Calculated properties

Pd2Pt3Ni2 (Fmm2) / PBEsol+DMFT / electronic heat capacity coefficient γ 47.894 mJ/(mol K²)
cubic titanium monoantimonide (TiSb) (P213, no. 198) / PBEsol+DMFT / electronic heat capacity coefficient γ 3.450 mJ/(mol K²)